Compound; Space group; Functional; Electronic specific heat coefficient [mJ/(mol K²)]
Ti5Pt3; P-4m2; PBEsol+DMFT; 16.400
Ti2Ru2C3; C2/m; PBEsol+DMFT; 12.131